rVV10 predicts that C7H3F2N (#11) (at 2 gigapascals) (remark: without LO-TO splitting) has a highest zone-center phonon frequency of 3187 cm-1.